Calculated properties

Zn5IrRh4 (space group No. 123) | r²SCAN | real permittivity ε′ at 633 nm -1.4 | ε″(633 nm) 8.9
praseodymium pentaphosphide (space group No. 11) | HSE06 | intrinsic conductivity per unit relaxation time (σ/τ) along the best-conducting principal axis at T = 300 K 7.3e-05 ×10¹⁸ per Ω m s | intrinsic conductivity per unit relaxation time (σ/τ) along the best-conducting principal axis at T = 600 K 0.034 ×10¹⁸ per Ω m s | intrinsic conductivity per unit relaxation time (σ/τ) along the best-conducting principal axis at T = 900 K 0.35 ×10¹⁸ per Ω m s | second-largest principal value of intrinsic σ/τ at 300 K 4.5e-05 ×10¹⁸ per Ω m s | second-largest principal value of intrinsic σ/τ at 600 K 0.020 ×10¹⁸ per Ω m s | second-largest principal value of intrinsic σ/τ at 900 K 0.20 ×10¹⁸ per Ω m s